Task: estimate the DFT (r2SCAN) result for the palladium bismuth phosphide Pd3BiP [Imma].
Answer: unit cell volume (Z = 4) 373.2 Å³

Task: estimate the PET-OMAD-S (machine-learned potential) result for the indium copper sulfide InCuS2 [P3m1].
Answer: cell volume 75.51 Å³ and number of formula units Z 1

Task: estimate the SevenNet-l3i5+D3(BJ) (machine-learned potential) result for InNbO4 [P2/c].
Answer: unit cell volume (Z = 2) 148.7 Å³

Task: estimate the DFT (PBE) result for Au2NaClBr2 [P3m1].
Answer: cell volume (6 atoms) 147.2 Å³ and volume per atom 24.53 Å³

Q: What does r²SCAN+rVV10 give for the rhodium tungsten oxide Rh2WO7 [P21/c]?
A: The unit cell volume (40 atoms) is 428.8 Å³ and the volume per atom is 10.72 Å³.

Q: What does PBE0 give for Cu2ZnSnS4 [I-4]?
A: The unit cell volume (16 atoms) is 322.6 Å³.

Task: estimate the DFT (PBEsol) result for Pb5S3SeTe [Imm2].
Answer: cell volume 555.7 Å³, number of formula units Z 2 and volume per atom 27.78 Å³

Q: What does DFT (r2SCAN) give for hexagonal close-packed Ir?
A: The unit cell volume (2 atoms) is 28.72 Å³.

Q: What does DFT (PBEsol) give for HfTi3 [Imm2]?
A: The conventional cell volume is 143.4 Å³ and the number of atoms in the cell is 8.

Q: What does DFT (r2SCAN) give for Y2C3N6 [C2/m]?
A: The cell volume (Z = 2) is 280.4 Å³.

Q: What does r²SCAN+rVV10 give for Tl2SnCl4F2 [C2/m]?
A: The unit cell volume (18 atoms) is 436.3 Å³.

Q: What does SevenNet-0 (machine-learned potential) give for GeSc2SeTe3 [Imm2]?
A: The volume of the unit cell (Z = 2) is 393.6 Å³ and the volume per atom is 28.11 Å³.

Q: What does DFT (PBE) give for K3GaP2 [C2/c]?
A: The unit-cell volume is 906.3 Å³, the number of atoms in the cell is 24 and the volume per atom is 37.76 Å³.

Q: What does DFT (r2SCAN) give for rammelsbergite (NiAs2) [Pnnm]?
A: The unit cell volume is 97.56 Å³ and the number of formula units Z is 2.

Q: What does DFT (r2SCAN) give for LuBeSn intermetallic [P63/mmc]?
A: The unit cell volume is 119.2 Å³ and the number of formula units Z is 2.

Task: estimate the r²SCAN+rVV10 result for Pd5Ag2 intermetallic [C2/c].
Answer: volume of the unit cell 429.6 Å³, number of formula units Z 4 and volume per atom 15.34 Å³